Calculated properties

K3SiS3 (C2/m, No. 12)
functional: r²SCAN
enthalpy of formation: -1.34 eV/atom